Calculated properties

1. ScPd4Cu (C2/m): r²SCAN imaginary dielectric function ε2 (interband only) at 0.5 eV 45, imaginary dielectric function ε2 (interband only) at 0.75 eV 30, imaginary dielectric function ε2 (interband only) at 1 eV 29, imaginary dielectric function ε2 (interband only) at 1.25 eV 26, imaginary dielectric function ε2 (interband only) at 1.5 eV 24, imaginary dielectric function ε2 (interband only) at 2 eV 25